MACE-MPA-0 (machine-learned potential) run on MgCdS2 [P-4m2], (100) surface, 10.2 Å film finished: surface energy = 0.44 J/m²
MS1 run on W2Cu5Pt7Au2 [I-42m] finished: theoretical band gap = 0.00 eV
DFT-r2SCAN run on Sr2Rh3CuGa4 [P-4m2] finished: interband ε2 (0.5 eV) = 82, interband ε2 (0.75 eV) = 60, interband ε2 (1 eV) = 40, interband ε2 (1.25 eV) = 27, interband ε2 (1.5 eV) = 20, interband ε2 (2 eV) = 13
r2SCAN+rVV10 run on Ba2Cr4GeSe10 [P-1] finished: magnetic moment = 0.00 μB per atom